Simulation summary

- Ta2CoIrGe2 in Pmc21: DFT-r2SCAN d_max from Ta to its first coordination shell 3.370 angstrom